| Compound | Symmetry | System | Functional | Remark | Result | observed |
|---|---|---|---|---|---|---|
| ZrO2 (zirconium oxide) | #11 | non-spin-polarized | r2SCAN+rVV10 | - | formation energy -3.78 eV/atom | ZrO2 (monoclinic, P21/c): formation enthalpy = -1100.6 kJ/mol, or -3.8023 eV/atom (298 K) |
| WSi2 | Pnma | -1.6% biaxial strain in the (001) plane | PBEsol | - | density of states within about 0.4 eV of the Fermi level 0.108 states/eV per atom; energy relative to the unstrained cell 10.58 meV/atom; mean in-plane stress, positive in tension -7.764 GPa | - |
| CuSnSb2 (copper tin antimonide) | #65 | - | HSE06 | - | lowest optical phonon at the zone centre (negative if imaginary) 55.01 cm⁻¹ | - |
| Nb7Cr | I4/mmm | - | r2SCAN | - | density 8.492 g/cm³; mean distance to the nearest neighbour 2.795 Å; lattice constant a 4.591 Å; lattice constant c 13.03 Å; mean distance from the Nb site to its first shell of neighbours 2.949 Å | - |
| cuprite (Cu2O) | - | O-site vacancy (VO), in the growth regime where the defect forms most readily | r2SCAN with HSE06 band edges | further charges may be stable | formation energy with Fermi level at valence band top (charge 0) 0.54 eV | - |
| HfZr2Pd4Sb4 (hafnium zirconium palladium antimonide) | #121 | - | HSE06 + SOC | - | undoped Seebeck coefficient (a, 600 K) -121 μV/K; undoped Seebeck coefficient (a, 900 K) -36 μV/K; undoped Seebeck coefficient (c, 600 K) -147 μV/K; undoped Seebeck coefficient (c, 900 K) -183 μV/K | - |
| Ce3UN6 (cerium uranium nitride) | #148 | - | r2SCAN | - | electron mass (along c) 30 m_e | - |
| Mg-Ta-Ir compound MgTaIr2 | #123 | - | PBEsol | - | density of states within about 0.2 eV of the Fermi level 0.562 states/eV per atom; mean Fermi velocity 5.852 10⁵ m/s; shear modulus (Hill average) 88.31 GPa; Young's modulus (Hill average) 227.1 GPa; elastic constant C11 299.8 GPa; elastic constant C12 122.4 GPa | - |